Ta3FeRh2 (P4/mmm)
functional: PBEsol
formation energy: -0.35 eV per atom

Yb2Co2SiC (Immm)
functional: r2SCAN
formation energy: -0.45 eV per atom

Cu4NiAl5 (P4/mmm)
functional: SOGGA11
formation energy: -0.24 eV per atom

TeO2 (Ima2)
functional: SevenNet-l3i5 (machine-learned potential)
formation energy: -1.00 eV per atom
measured: TeO2 (P41212): formation enthalpy = -77.1 kcal/mol (298 K)

GeMo2O6 (Pnnm)
functional: r2SCAN+U
formation energy: -1.97 eV per atom

AgBiCuSbS4 (Pmn2_1)
functional: r2SCAN+D4
formation energy: -0.30 eV per atom

Mg2ZnAs2 (P3m1)
functional: PBEsol
formation energy: -0.46 eV per atom

SrNbWO6 (Pmn2_1)
functional: r2SCAN
formation energy: -2.84 eV per atom